| Formula | Symmetry | Functional | Result |
|---|---|---|---|
| ordered Ba0.5Ca0.5TiO3 | No. 225 | PBEsol | conventional cell volume 481.8 Å³; number of atoms in the cell 40 |
| Y2Ga2Al | No. 127 | r2SCAN | conventional cell volume (10 atoms) 217.3 Å³; volume per atom 21.73 Å³ |
| Ti2TaNi2Al5 | No. 127 | r2SCAN | conventional cell volume 293.2 Å³; number of atoms in the cell 20 |
| BaRhBi | No. 12 | PBEsol | conventional cell volume (12 atoms) 343.9 Å³ |
| Hg4Zn2Se3Te2S | Cm | PBEsol | conventional cell volume 1339 Å³; number of atoms in the cell 48 |
| W2Pd3Pt3 | C222 | r2SCAN | conventional cell volume (16 atoms) 240.9 Å³ |
| In2AlP2As | No. 156 | LAK | conventional cell volume 153.7 Å³; number of atoms in the cell 6 |
| InAl4As4Sb | I-4m2 | MACE-MPA-0 (machine-learned potential) | conventional cell volume 513.8 Å³; number of formula units Z 2 |
| Sr2NbRuO6 | I4/m | PBEsol | conventional cell volume (Z = 2) 247.2 Å³; volume per atom 12.36 Å³ |
| Sn2BN | No. 11 | PBEsol | conventional cell volume (Z = 2) 125.3 Å³ |
| AcTcGe3 | No. 223 | r2SCAN | conventional cell volume 827.6 Å³; number of atoms in the cell 40 |
| Ca3Zn2P4 | C2/m | r2SCAN | conventional cell volume 365.4 Å³; number of atoms in the cell 18 |
| Zr4H7O | No. 215 | PBE | conventional cell volume 114.9 Å³; number of atoms in the cell 12; volume per atom 9.577 Å³ |
| ordered Zn0.25Cd0.75S0.25Te0.75 | No. 156 | HSE06 | conventional cell volume 250.7 Å³; number of atoms in the cell 8 |
| PdAg2Sn4 | No. 12 | HSE06 | conventional cell volume (Z = 2) 313.6 Å³ |
| Rb2LiAlAs2 | No. 72 | HSE06+D3 | conventional cell volume 592.3 Å³; number of atoms in the cell 24 |
| kagome-staircase Ni3V2O8 | - | r2SCAN | conventional cell volume 548.1 Å³; number of atoms in the cell 52 |
| TiZn2Ge | P4/mmm | HSE06 | conventional cell volume (Z = 1) 59.43 Å³ |
| Nb4Mo | No. 2 | HSE12s | conventional cell volume 86.41 Å³; number of atoms in the cell 5; volume per atom 17.28 Å³ |
| hexagonal close-packed Ag | - | revPBE | conventional cell volume (2 atoms) 36.50 Å³; volume per atom 18.25 Å³ |
| Cs2Ca2AsSb | P4mm | PBEsol | conventional cell volume 233.1 Å³; number of formula units Z 1 |
| Os4Al | No. 87 | PBEsol | conventional cell volume 139.0 Å³; number of atoms in the cell 10; volume per atom 13.90 Å³ |
| MnTiO4 | P4/m | r²SCAN+U | conventional cell volume 290.6 Å³; number of formula units Z 4; volume per atom 12.11 Å³ |
| Nb3WO8 | No. 21 | PET-OMat-S (machine-learned potential) | conventional cell volume 301.6 Å³; number of formula units Z 2 |
| RbTl2NbO4 | Pmn21 | r²SCAN+rVV10 | conventional cell volume (16 atoms) 349.1 Å³ |
| SrPb2SnO | No. 123 | r2SCAN | conventional cell volume (Z = 1) 128.9 Å³ |
| V3Te | No. 121 | r2SCAN | conventional cell volume (Z = 8) 498.5 Å³ |
| B1 SrSe | - | LDA | conventional cell volume (8 atoms) 231.0 Å³ |
| Ce2Ac2O7 | Fd-3m | r2SCAN | conventional cell volume (88 atoms) 1479 Å³ |
| Cu7Ni5Al4 | No. 215 | r2SCAN | conventional cell volume (16 atoms) 184.9 Å³; volume per atom 11.56 Å³ |
| AlB2-type ThNi2 | - | PBE | conventional cell volume (3 atoms) 55.32 Å³; volume per atom 18.44 Å³ |
| Hf2ZrCo4As4 | No. 6 | r2SCAN | conventional cell volume 173.1 Å³; number of formula units Z 1; volume per atom 15.74 Å³ |